First-principles data

1. ordered Mg$_{0.75}$Zn$_{0.25}$S$_{0.5}$Se$_{0.25}$Te$_{0.25}$ [Pm]: r2SCAN mean bond length at the Zn site for 4-fold coordination 2.484 Å, mean bond length at the Mg site for 4-fold coordination 2.560 Å